Computed values

r²SCANh run on AcTlSe₂ (I4₁/amd) finished: unit-cell volume = 539.5 Å³, number of formula units Z = 4, volume per atom = 33.72 Å³